Calculated properties

formula  symmetry  functional  result
RbLaO₂ (rubidium lanthanum oxide)  R3̄m  PBEsol  volume of the conventional unit cell (hexagonal axes) 231.8 Å³; number of formula units Z 3
Ti2GeO6  Ibam  r2SCAN  volume of the conventional unit cell 620.3 Å³; number of formula units Z 4
Ho-Co-Cd compound Ho₄CoCd  F4̄3m  r2SCAN  volume of the conventional unit cell 2336 Å³; number of formula units Z 16
FrIn₂Cl₃ (francium indium chloride)  I4/mmm  PBEsol  volume of the conventional unit cell (Z = 2) 428.3 Å³